{"compound": "Mg₆Pd₅Cu", "space_group": "No. 71", "method": "DFT (r2SCAN)", "remark": "metallic, and in good metals electrons carry most of the heat", "bulk over shear modulus": 3.28, "longitudinal sound speed [km/s]": 4.59, "transverse sound speed [km/s]": 2.14, "mean sound speed [km/s]": 2.41, "Debye temperature [K]": 287, "minimum lattice thermal conductivity [W/(m K)]": 0.79}
{"compound": "Sr₂LaFe₃O₉", "space_group": "No. 164", "method": "r²SCAN+U", "bulk over shear modulus": 1.75, "longitudinal sound speed [km/s]": 7.14, "transverse sound speed [km/s]": 4.07, "mean sound speed [km/s]": 4.52, "Debye temperature [K]": 594, "minimum lattice thermal conductivity [W/(m K)]": 1.7}